DFT results

[r2SCAN+rVV10] La6In2ON (Fm-3m): electronic density of states at the Fermi level N(EF) = 0.40 per eV per atom
[r²SCAN] Sr2PtZn3Ge4 (P-4m2): reflectance dip wavelength = 540 nm, dip reflectance = 43 %